[HSE06 with spin–orbit coupling] MgZn2WN4 [No. 121], holes: S (300 K, doping 1e+18 cm⁻³) = 591 μV K⁻¹, S (300 K, doping 1e+19 cm⁻³) = 397 μV K⁻¹, S (300 K, doping 1e+20 cm⁻³) = 230 μV K⁻¹, S (300 K, doping 1e+21 cm⁻³) = 107 μV K⁻¹
[SevenNet-l3i5 (machine-learned potential)] Nb5Mo4 [I4/mmm]: formation enthalpy = -0.1 eV per atom
[r2SCAN] Mg5Ga4Ge [No. 123]: ωp = 8.98 eV, rms electron group velocity at EF = 13.1 ×10⁵ m/s, interconnect figure of merit ρλ = 8.44 ×10⁻¹⁶ Ω m², smallest intraband plasma frequency = 7.47 eV, plasma frequency along the direction where it is highest = 9.65 eV, resistivity–mean free path product along the best axis = 7.59 ×10⁻¹⁶ Ω m²
[r2SCAN] Mg3(SO4)2(SeO4) [Cmcm]: formation enthalpy = -1.9 eV per atom